Simulation summary

compound	symmetry	theory	result
monoclinic CsRh₅Te₈	C2/m	r2SCAN+rVV10	average atomic basin volume of cesium from Bader analysis 36.5 Å³; average atomic basin volume of rhodium from Bader analysis 17.5 Å³; average atomic basin volume of tellurium from Bader analysis 29.6 Å³
tetragonal AuCuMnRh	I-4m2	r²SCAN	average atomic basin volume of manganese from Bader analysis 10.4 Å³; average atomic basin volume of rhodium from Bader analysis 16.7 Å³; average atomic basin volume of copper from Bader analysis 11.4 Å³; average atomic basin volume of gold from Bader analysis 18.6 Å³
monoclinic CuSn₃Y₃	C2/m	r²SCAN	average atomic basin volume of yttrium from Bader analysis 17.8 Å³; average atomic basin volume of copper from Bader analysis 19.0 Å³; average atomic basin volume of tin from Bader analysis 33.9 Å³
C10H8N4O2	P-1	r2SCAN+rVV10	average atomic basin volume of carbon from Bader analysis 10.3 Å³; average atomic basin volume of hydrogen from Bader analysis 6.1 Å³; average atomic basin volume of oxygen from Bader analysis 15.9 Å³; average atomic basin volume of nitrogen from Bader analysis 11.9 Å³
Fr2Ag2TiSe4	C222	r2SCAN+rVV10	average atomic basin volume of francium from Bader analysis 40.7 Å³; average atomic basin volume of silver from Bader analysis 23.1 Å³; average atomic basin volume of titanium from Bader analysis 10.7 Å³; average atomic basin volume of selenium from Bader analysis 35.0 Å³
monoclinic B₂Ni₂Sm	C2/c	r²SCAN	average atomic basin volume of samarium from Bader analysis 17.0 Å³; average atomic basin volume of nickel from Bader analysis 12.8 Å³; average atomic basin volume of boron from Bader analysis 9.6 Å³
cubic Ni₂Zr	Fd-3m	r²SCAN	average atomic basin volume of zirconium from Bader analysis 13.8 Å³; average atomic basin volume of nickel from Bader analysis 13.8 Å³
Rb2Mg2O3	P21/c	r²SCAN	average atomic basin volume of rubidium from Bader analysis 22.7 Å³; average atomic basin volume of magnesium from Bader analysis 5.4 Å³; average atomic basin volume of oxygen from Bader analysis 18.7 Å³
SrMgH4	Cmc21	r²SCAN	average atomic basin volume of strontium from Bader analysis 18.8 Å³; average atomic basin volume of magnesium from Bader analysis 5.8 Å³; average atomic basin volume of hydrogen from Bader analysis 12.4 Å³
rhombohedral HfK₃Np₃S₈	R-3m	r2SCAN+rVV10	average atomic basin volume of potassium from Bader analysis 21.3 Å³; average atomic basin volume of neptunium from Bader analysis 21.2 Å³; average atomic basin volume of hafnium from Bader analysis 12.7 Å³; average atomic basin volume of sulfur from Bader analysis 32.7 Å³
Cs4NaU3O12	Im-3m	r²SCAN	average atomic basin volume of cesium from Bader analysis 29.8 Å³; average atomic basin volume of sodium from Bader analysis 9.7 Å³; average atomic basin volume of uranium from Bader analysis 14.3 Å³; average atomic basin volume of oxygen from Bader analysis 15.1 Å³
orthorhombic barium zirconium selenide	Pnma	r2SCAN+rVV10	average atomic basin volume of barium from Bader analysis 27.1 Å³; average atomic basin volume of zirconium from Bader analysis 13.4 Å³; average atomic basin volume of selenium from Bader analysis 33.4 Å³
tetragonal Al₂Cu₉Ga	P4/mmm	r²SCAN	average atomic basin volume of copper from Bader analysis 13.1 Å³; average atomic basin volume of gallium from Bader analysis 12.8 Å³; average atomic basin volume of aluminum from Bader analysis 7.2 Å³
cubic CrSTe	F-43m	r²SCAN	average atomic basin volume of chromium from Bader analysis 10.2 Å³; average atomic basin volume of tellurium from Bader analysis 32.2 Å³; average atomic basin volume of sulfur from Bader analysis 25.3 Å³
Ti5VGa2	P-4m2	r²SCAN	average atomic basin volume of titanium from Bader analysis 13.3 Å³; average atomic basin volume of vanadium from Bader analysis 15.9 Å³; average atomic basin volume of gallium from Bader analysis 22.3 Å³
NaCuPuCl6	P-31c	r2SCAN+U+rVV10	average atomic basin volume of sodium from Bader analysis 9.2 Å³; average atomic basin volume of copper from Bader analysis 12.1 Å³; average atomic basin volume of plutonium from Bader analysis 18.1 Å³; average atomic basin volume of chlorine from Bader analysis 30.4 Å³
monoclinic EuI₄Pb	C2/m	r2SCAN+rVV10	average atomic basin volume of lead from Bader analysis 26.9 Å³; average atomic basin volume of europium from Bader analysis 22.1 Å³; average atomic basin volume of iodine from Bader analysis 51.6 Å³
rhombohedral CoCrTe₆	R-3	r²SCAN	average atomic basin volume of cobalt from Bader analysis 12.2 Å³; average atomic basin volume of chromium from Bader analysis 13.3 Å³; average atomic basin volume of tellurium from Bader analysis 29.7 Å³
monoclinic BiPmRb₂S₄	P2/m	r2SCAN+rVV10	average atomic basin volume of rubidium from Bader analysis 27.6 Å³; average atomic basin volume of promethium from Bader analysis 18.7 Å³; average atomic basin volume of bismuth from Bader analysis 22.4 Å³; average atomic basin volume of sulfur from Bader analysis 32.9 Å³
tetragonal Ga₂InSc₅	I4/mcm	r²SCAN	average atomic basin volume of scandium from Bader analysis 14.3 Å³; average atomic basin volume of indium from Bader analysis 43.1 Å³; average atomic basin volume of gallium from Bader analysis 30.2 Å³
orthorhombic YZnZr	Cmcm	r²SCAN	average atomic basin volume of yttrium from Bader analysis 17.4 Å³; average atomic basin volume of zirconium from Bader analysis 25.5 Å³; average atomic basin volume of zinc from Bader analysis 25.2 Å³
NaZn5	P6/mmm	r²SCAN	average atomic basin volume of sodium from Bader analysis 9.0 Å³; average atomic basin volume of zinc from Bader analysis 18.1 Å³
orthorhombic BiIn₂Mg₄	Cmcm	r²SCAN	average atomic basin volume of magnesium from Bader analysis 10.5 Å³; average atomic basin volume of indium from Bader analysis 42.4 Å³; average atomic basin volume of bismuth from Bader analysis 49.6 Å³
HoPd3S4	Pm-3n	r²SCAN	average atomic basin volume of holmium from Bader analysis 15.2 Å³; average atomic basin volume of palladium from Bader analysis 17.9 Å³; average atomic basin volume of sulfur from Bader analysis 19.6 Å³